{"compound": "PbNbF6", "space_group": "C2/m, No. 12", "method": "r2SCAN", "Nb–F nearest-neighbor distance [Å]": 1.98, "Pb–F nearest-neighbor distance [Å]": 2.46}